| crystal | space group | case | functional | result |
|---|---|---|---|---|
| Fm-3m NaBr(100) on Fd-3m ZnAl2O4(100) | - | - | r2SCAN+rVV10 with HSE06 band edges | valence-band edge of the film above that of the substrate 0.918 eV; conduction-band edge of the film above that of the substrate 0.216 eV |
| Zr5SnGe2 | I4/mcm | - | DFT-r2SCAN | nearest-neighbour Zr–Ge distance 2.79 Å; nearest-neighbour Zr–Sn distance 3.02 Å |
| Li2Sn(OH)6 | P21/c | at 300 K | DFT-r2SCAN | upper cut-off frequency enclosing 50% of the integrated spectral thermal conductivity κ(ω) for 100 nm grains 66 cm^-1; upper cut-off frequency enclosing 90% of the integrated spectral thermal conductivity κ(ω) for 100 nm grains 189 cm^-1 |
| film of Pd2Si on InAlP2(110) | - | - | DFT-r2SCAN | interface energy 0.92 J/m2 |